First-principles data

| compound | symmetry | case | theory | CBM effective mass [m0] |
|---|---|---|---|---|
| AcMoO4 | No. 88 | - | r²SCAN+U | 5.00 |
| Ca7RhN6 | Ibam | - | r2SCAN | 6.30 |
| In2Mg2S4Se | No. 164 | - | HSE06 with spin-orbit coupling where it matters, over all directions | 0.22 |
| C13H14N6O3 | No. 2 | - | r²SCAN+rVV10 | 27.00 |
| MgP | No. 136 | - | r2SCAN | 0.33 |
| In6SSe2Te3 | No. 1 | - | r²SCAN+D3(BJ) | 0.20 |
| PbTe2Zn | No. 160 | -2% biaxial strain parallel to (0001) | rSCAN | 0.35 |
| CaMn2O4 | No. 63 | - | r²SCAN+U | 0.78 |
| Rb3CeDy2S6 | C2/m | - | r²SCAN+rVV10 | 0.68 |
| Sr2Al2Te5 | P-3m1 | - | r²SCAN+D3(BJ) | 0.17 |
| NiAl2Se4 | R-3m | - | r²SCAN+rVV10 | 2.10 |
| Hg4Br3Cl3I2 | Fmm2 | - | rVV10 | 0.18 |